{"formula": "Pd5InGe", "sg": "P4/mmm", "xc": "r2SCAN", "net magnetic moment per formula unit [μB]": 0.00}
{"formula": "Se2Br2", "sg": "P21/c", "xc": "r²SCAN+D4", "net magnetic moment per formula unit [μB]": 0.00}
{"formula": "tetragonal MgCu2Zn9", "sg": "I4_1/amd, tetragonal", "xc": "r2SCAN", "total spin moment per formula unit [μB]": 0.00}
{"formula": "monoclinic PdSn5Ge12O36", "sg": "C2, monoclinic", "xc": "r²SCANh", "net moment per formula unit [μB]": 0.00}
{"formula": "cubic TaNb3Mn8Sn4", "sg": "Pm-3m, cubic", "xc": "PBEsol", "magnetic moment [μB/formula unit]": 3.80}
{"formula": "tetragonal MoFePtNi", "sg": "I-4m2, tetragonal", "xc": "r2SCAN", "remark": "doubtful", "net moment per formula unit [μB]": 2.45}
{"formula": "Hg2Fe2OF6", "sg": "Fd-3m", "xc": "r2SCAN", "total spin moment [μB/formula unit]": 0.00}
{"formula": "tetragonal Ti2RuRhCo2Al2", "sg": "P-4m2, tetragonal", "xc": "SCAN+rVV10", "remark": "another spin order may be lower", "magnetic moment per formula unit [μB]": 1.00}
{"formula": "orthorhombic Pd3Ag", "sg": "Cmmm, orthorhombic", "xc": "r2SCAN", "remark": "the magnetic order is undecided", "total spin moment [μB per formula unit]": 0.50}
{"formula": "Kurrol's salt (NaPO3)", "sg": "P2_1/c, monoclinic", "xc": "r2SCAN", "net moment [μB/formula unit]": 0.00}
{"formula": "cubic CoW", "sg": "Pm-3m, cubic", "xc": "HSE06", "remark": "not the ground state", "total spin moment per formula unit [μB]": 2.44}
{"formula": "AlMoReO6", "sg": "P42nm", "xc": "r2SCAN", "total magnetic moment [μB per formula unit]": 0.00}
{"formula": "hexagonal ThIBr", "sg": "P6_3/mmc, hexagonal", "xc": "rev-vdW-DF2", "magnetic moment per formula unit [μB]": 0.00}
{"formula": "Hf2OsPtSb2", "sg": "I-42d", "xc": "rev-vdW-DF2", "net magnetic moment [μB/formula unit]": 0.00}
{"formula": "Rb16K7BaRh8Cl48", "sg": "Cm", "xc": "HSEsol", "remark": "the magnetic order is undecided", "total spin moment [μB/formula unit]": 1.00}
{"formula": "rhombohedral GdOF", "xc": "r²SCANh", "remark": "other calculations of this phase find no net moment", "total spin moment per formula unit [μB]": 7.00}
{"formula": "monoclinic RbNbB2O6", "sg": "Cc, monoclinic", "xc": "r2SCAN", "net magnetic moment [μB/formula unit]": 0.00}
{"formula": "tetragonal RuBeGe", "sg": "I4mm, tetragonal", "xc": "r2SCAN", "net moment [μB/formula unit]": 0.00}
{"formula": "tolbachite (CuCl2)", "xc": "RPBE", "remark": "in its own antiferromagnetic order", "magnetic moment [μB/formula unit]": 0.00}
{"formula": "monoclinic CsLi3(N3)4", "sg": "C2/m, monoclinic", "xc": "r2SCAN", "magnetic moment [μB per formula unit]": 0.00}
{"formula": "hausmannite (Mn3O4)", "xc": "r²SCAN+D4", "remark": "in its own antiferromagnetic order", "magnetic moment per formula unit [μB]": 0.00}
{"formula": "mu-phase Ta7Fe6", "xc": "r2SCAN", "magnetic moment [μB/formula unit]": 0.00}
{"formula": "tetragonal TiZnBi", "sg": "I4/mmm, tetragonal", "xc": "r2SCAN", "net moment per formula unit [μB]": 0.29}
{"formula": "Bi7PdSb24S48", "sg": "P1", "xc": "r²SCAN+rVV10", "remark": "the magnetic order is undecided", "total magnetic moment per formula unit [μB]": 1.00}
{"formula": "orthorhombic BaMnCoP2", "sg": "Cmme, orthorhombic", "xc": "r2SCAN", "remark": "the magnetic order is undecided", "magnetic moment [μB per formula unit]": 2.02}
{"formula": "ScAl3N4", "sg": "Amm2", "xc": "r2SCAN", "net moment [μB/formula unit]": 0.00}
{"formula": "triclinic C10H8Cl2CuI2N2", "sg": "P-1, triclinic", "xc": "optB88-vdW", "remark": "other calculations of this phase find no net moment", "magnetic moment per formula unit [μB]": 1.0}
{"formula": "cubic CoRu3Ga4", "sg": "Im-3m, cubic", "xc": "r2SCAN", "total magnetic moment [μB per formula unit]": 0.00}
{"formula": "cubic In3AlP4", "sg": "P-43m, cubic", "xc": "r²SCAN+rVV10", "total magnetic moment per formula unit [μB]": 0.00}
{"formula": "tetragonal Mn5Pt3Ni2", "sg": "P4/mmm, tetragonal", "xc": "PBE", "remark": "another spin order may be lower", "total spin moment [μB per formula unit]": 21.42}
{"formula": "cubic Sr3Nb4O12", "sg": "Im-3m, cubic", "xc": "r2SCAN", "net magnetic moment per formula unit [μB]": 0.00}
{"formula": "triclinic CuPd(HCO3)(NO3)3", "sg": "P-1, triclinic", "xc": "r²SCAN+U+rVV10", "magnetic moment [μB per formula unit]": 0.00}